Computed values

| compound | space group | system | method | remark | result |
|---|---|---|---|---|---|
| orthorhombic Ba3Sn9Bi2 | Immm | - | r²SCAN | - | calculated energy gap including spin-orbit interaction 0.00 eV |
| monoclinic InSbSe | Cm | I_Se, at (0.89, 0, 0.22), Wyckoff 2a | r2SCAN+rVV10 with HSE06 band edges | further charges may be stable | (+1/-1) transition level above the valence band 1.27 eV; (+1/-1) transition level below the conduction band 0.24 eV |
| Co2Hf2NbN5 | P1 | - | r²SCAN | - | atomic volume 10.9 A^3/atom |
| orthorhombic Cs2NbNiS4 | Fddd | - | r2SCAN+rVV10 | - | centre of gravity of the occupied S 3p states with respect to the top of the valence band -3.04 eV |
| orthorhombic YScPd | Pnma | - | r²SCAN | - | L* value 75; a* 2; yellowness (b*) 7; chroma in the CIE L*a*b* colour space 7 |
| hexagonal Zr2NiAs2 | P6_3/mmc | - | r²SCAN | - | max. phonon frequency 335 cm-1; phonon band centre 181 cm-1; Debye temperature from the mean lattice vibrational frequency 347 K; max. phononic bandgap width 0 cm-1; vibrational energy at 0 K 33.6 meV/atom; gravimetric heat capacity at constant volume (298 K) 0.297 J/(g K) |
| Co2PaReO8 | Cmmm | - | r2SCAN+U | - | E_above_hull 48 meV/atom; crystallographic density Dx 7.75 g/cm3; formation energy with SOC -2.236 eV/atom |
| cubic LiScNiPb | F-43m | - | rVV10 | - | calculated energy band gap 0.31 eV |
| monoclinic Mg2CdZnO4 | Pm | [100] axis strained by +1.6%, remaining dimensions unchanged | PBEsol+D3 | - | calculated minimum vertical band gap 1.369 eV |
| triclinic Mn2CrSe4 | P1 | - | r²SCAN | - | net magnetization 0.00 μ_B/atom |
| pyrite-type SiP2 | Pa-3 | (100) surface, ending in P over Si | r²SCAN | - | mean tensile surface stress (τ11 + τ22)/2 1.9 N/m |
| monoclinic ZrTi4Ir (010) | C2/m | 9.0 Å slab | GGA-PBEsol | - | vacuum work function 4.28 eV |